Crystal, Space group, Method, Result
silver zinc gallium telluride (AgZnGaTe3), Cc, r2SCAN+rVV10, cell volume (Z = 4) 708.0 Å³
intermetallic Y3Pd4, R-3, r2SCAN meta-GGA, "cell volume (hexagonal axes, Z = 6) 865.2 Å³"
AsHSi, P3m1, r2SCAN meta-GGA, cell volume (3 atoms) 61.74 Å³; volume per atom 20.58 Å³
CSi2, C2/m, DFT (PBE), cell volume 161.5 Å³; number of formula units Z 4